First-principles data

α-Mg2P2O7 | DFT (r2SCAN) | cell volume V 478.7 Å³ | number of atoms in the cell 44 | volume per atom 10.88 Å³
NbGa3 (I4/mmm) | DFT (PBEsol) | cell volume V (8 atoms) 123.5 Å³ | volume per atom 15.44 Å³
Ta3VO8 (Cm) | DFT (r2SCAN) | cell volume V (24 atoms) 313.9 Å³
Pt2Zn4GaSi (P-6m2) | PET-MAD-S 1.6 (machine-learned potential) | cell volume V (Z = 1) 122.6 Å³